First-principles data

CaCoN (calcium cobalt nitride) (#131) was studied in r2SCAN meta-GGA, where its total moment μ_tot equals 0.00 μB per formula unit.
Ba2CaRuSb3 (P3m1) was studied in r2SCAN meta-GGA, where its total moment μ_tot equals 0.06 μB per formula unit.
Lu8Zr2V2Mo3Fe15 (#166) was studied in r2SCAN meta-GGA, where its total moment μ_tot equals 0.00 μB per formula unit.
Cd24Zn7CoO32 (cadmium zinc cobalt oxide) (#8) was studied in r2SCAN meta-GGA (remark: the magnetic order is undecided), where its total moment μ_tot equals 3.39 μB per formula unit.